compound; symmetry; functional; result
BaAgGa11; No. 12; DFT (r2SCAN); "imaginary part of the dielectric constant due to interband transitions at 0.5 eV 152; imaginary part of the dielectric constant due to interband transitions at 0.75 eV 111; imaginary part of the dielectric constant due to interband transitions at 1 eV 85; imaginary part of the dielectric constant due to interband transitions at 1.25 eV 70; imaginary part of the dielectric constant due to interband transitions at 1.5 eV 56; imaginary part of the dielectric constant due to interband transitions at 2 eV 32"
La2Pd2SiAs; No. 187; DFT (r2SCAN); "imaginary part of the dielectric constant due to interband transitions at 0.5 eV 26; imaginary part of the dielectric constant due to interband transitions at 0.75 eV 28; imaginary part of the dielectric constant due to interband transitions at 1 eV 27; imaginary part of the dielectric constant due to interband transitions at 1.25 eV 22; imaginary part of the dielectric constant due to interband transitions at 1.5 eV 17; imaginary part of the dielectric constant due to interband transitions at 2 eV 11"
Sr2Pd4ZnGe3; No. 115; DFT (r2SCAN); "imaginary part of the dielectric constant due to interband transitions at 3 eV 5.6; imaginary part of the dielectric constant due to interband transitions at 5 eV 5.3"
TaNb2Mn; P4/mmm; DFT (r2SCAN); "imaginary part of the dielectric constant due to interband transitions at 3 eV 18; imaginary part of the dielectric constant due to interband transitions at 5 eV 15"